Calculations on ZnPdF<sub>6</sub> (R-3) with DFT (r2SCAN) yield an energy to give off F2 of 3.18 eV per molecule and a mass that the first step gives off as F2 of 6.6 %.